Calculated properties

[HSE06+D3] Zn2Cd3TeSe4 (space group Imm2): magnetic moment per atom = 0.00 μB per atom